DFT results

| compound | space group | method | cell volume (14 atoms) [Å³] | volume per atom [Å³] |
|---|---|---|---|---|
| Be1 Cl4 Li2 | P-42c, no. 112 | r2SCAN0 | 383.3 | 27.38 |